Task: estimate the SevenNet-l3i5 (machine-learned potential) result for Zr4Ti4CdAg3 (I4mm).
Answer: volume of the unit cell 471.7 Å³ and number of formula units Z 2

Task: estimate the MACE-MPA-0 (machine-learned potential) result for orthorhombic Pb₂Sb₂O₄ICl (Amm2).
Answer: volume of the unit cell 430.6 Å³ and number of formula units Z 2

Task: estimate the LDA result for orthorhombic MgCd₂Zn₂Te₅ (Imm2).
Answer: volume of the unit cell 617.2 Å³ and number of atoms in the cell 20

Q: What does PBEsol give for Sr2ZnAsSb (Cmc21)?
A: The volume of the unit cell is 582.7 Å³ and the number of formula units Z is 4.

Task: estimate the PBE result for Hf2ZrTaO8 (C222).
Answer: volume of the unit cell 337.7 Å³ and number of atoms in the cell 24

Task: estimate the r²SCAN+rVV10 result for monoclinic Y₆Pt₂Te₃S (C2/m).
Answer: volume of the unit cell 634.8 Å³ and number of formula units Z 2

Q: What does LDA give for Ne (Pm-3n)?
A: The volume of the unit cell (8 atoms) is 119.8 Å³.

Q: What does WC give for Te (C2/m) (remark: doubtful: it relaxed to a cell whose proportions differ from the given one's by over 8%)?
A: The volume of the unit cell is 190.5 Å³ and the number of atoms in the cell is 6.